Calculated properties

[DFT-r2SCAN] Zn2Cu4TiSc in P4/mmm: EFG asymmetry (Cu) = 0.91, magnitude of e²qQ/h at the Cu site = 2.55 MHz, highest NQR transition frequency for Cu = 1.44 MHz
[r2SCAN+U] quadruple perovskite Fe4Cu3CeO12 in Im-3: EFG asymmetry (Fe) = 0.00, EFG Vzz (O) = -6.03 ×10²¹ V/m², EFG asymmetry (O) = 0.95, magnitude of e²qQ/h at the O site = 3.73 MHz, highest NQR transition frequency for O = 0.996 MHz